According to r2SCAN meta-GGA, NaSr3RuO6 [R-3c] has a Na root mean square displacement (1D RMSD) at 0 K of 0.059 Å, a Sr root mean square displacement (1D RMSD) at 0 K of 0.039 Å, a Ru root mean square displacement (1D RMSD) at 0 K of 0.030 Å and an O root mean square displacement (1D RMSD) at 0 K of 0.057 Å. According to r2SCAN meta-GGA, tetragonal Al4PtGe [P4/mmm] has a bulk modulus B0 of 106 GPa. At the vdW-DF-cx level, tetragonal SrC2 [I4/mmm] (biaxially strained by +1.2% in the (110) plane) shows an E_strained − E_unstrained of 2.585 meV per atom and a mean in-plane stress (negative in compression) of 1.746 GPa. According to HSE06 hybrid DFT, tetragonal Au2AgKF8 [I-4] has a calculated smallest direct band-gap energy Eg,dir of 3.16 eV, a calculated band gap with SOC of 3.07 eV and a calculated lowest direct bandgap including spin-orbit interaction of 3.16 eV. At the r2SCAN meta-GGA level, La4NS3 [Cmmm] shows a lightness (L*) of 46, a color coordinate a* of 42, a b* of 2 and a C* (CIELAB color) of 42. According to DFT (PBEsol), orthorhombic CuCaO2 [Cmmm] ((010) in-plane biaxial strain of +3%, no out-of-plane cell relaxation) has a calculated band gap of 0.00 eV. As measured, unstrained CuCaO2 (P4/mmm) has a band gap of 1.5 eV. At the DFT-LDA level, orthorhombic Fe2CrSi3 [Cmmm] (remark: doubtful: it relaxed to a cell whose proportions differ from the given one's by over 8%) shows a ΔHf of -0.33 eV/atom. According to RPA@PBEsol, tetragonal AlCo3 [P4/mmm] (remark: doubtful: it includes the strain energy of another functional's geometry) has a ΔHf of -0.16 eV/atom. According to HSE06 hybrid DFT, F_{O} in hexagonal AlInO3 [P63/mmc] (4f site at (1/3, 2/3, 0.09)) has a (+1/0) level relative to the valence band maximum of 4.01 eV and a (+1/0) level's depth below the conduction band minimum of 0.04 eV. According to r²SCAN with independent particles and r²SCANh's gap, at long wavelengths, triclinic HgAg2GeTeS3 [P1] (gap: own, wavelength: 2000, thickness: 500) has a static refractive index in the independent-particle approximation of 2.80 and a long-wavelength birefringence in the independent-particle approximation of 0.175. At the r2SCAN meta-GGA level, hexagonal NiSrH3 [P63/mmc] shows a 633 nm reflectivity contrast between light polarizations of 5 points, an imaginary part of the interband dielectric function averaged over 800–2500 nm of 12.1, a volume-normalized absorption cross-section of a small spherical particle in water, averaged over λ = 700–1350 nm of 21.3 μm² per μm³ and a volume-normalized absorption cross-section of a small spherical particle in water, averaged over λ = 400–700 nm of 19.0 μm² per μm³. At the r2SCAN meta-GGA level, CdUTiO6 [P-31c] shows an energy separation between the two highest valence bands of 0.00 eV.